Q: What does HSE03 give for spinel CdCr2Se4 (Fd-3m)?
A: The total magnetization per formula unit is 6.00 μ_B.

Q: What does r2SCAN give for PdGa (P213)?
A: The net magnetic moment is 0.00 μB/formula unit.

Task: estimate the r2SCAN result for Fe2GeSi (P21).
Answer: net moment per formula unit 0.00 μB

Q: What does HSE06 give for LiAlP2O7 (P21)?
A: The net magnetic moment is 0.00 μB per formula unit.

Task: estimate the r2SCAN+rVV10 result for TlBa22BiTh8S56 (Cm).
Answer: total magnetic moment 0.00 μB per formula unit

Q: What does r2SCAN give for BaMg2Ag (R3m)?
A: The total magnetic moment per formula unit is 0.3 μB.

Q: What does r2SCAN give for Cs2SrSiSe4 (P21/c)?
A: The total spin moment is 0.00 μB/formula unit.

Task: estimate the PBE+U result for Gd2NiRuO6 (P21/c).
Answer: total magnetic moment 0.00 μB per formula unit

Q: What does PBE give for MnFeSe2 (P-4m2) (remark: other calculations of this phase find no net moment)?
A: The total magnetic moment is 3.46 μB per formula unit.

Task: estimate the r2SCAN result for Nd2CoC (Immm) (remark: 4f moments left out).
Answer: net moment per formula unit 0.00 μB

Task: estimate the r2SCAN result for Ti3Nb13 (Amm2).
Answer: net moment 0.00 μB/formula unit

Q: What does r2SCAN give for lithiophilite (lithium manganese phosphate)?
A: The total magnetic moment per formula unit is 0.00 μB.